Task: estimate the r2SCAN meta-GGA result for the (100) surface of Nb2MoRh (space group P4/mmm) (ending in half a plane of Nb over MoRh).
Answer: outward relaxation of surface Nb atoms relative to the slab center -0.14 angstrom

Task: estimate the r2SCAN meta-GGA result for the (211) surface of InS (space group I4/mmm) (ending in S over In).
Answer: outward relaxation of surface S atoms relative to the slab center 0.15 angstrom